{"formula": "BaAu10Sb", "sg": "Pmmm", "xc": "DFT-r2SCAN", "reflectance (450 nm) [%]": 49, "reflectance (550 nm) [%]": 56, "reflectance (633 nm) [%]": 60, "reflectance (650 nm) [%]": 61}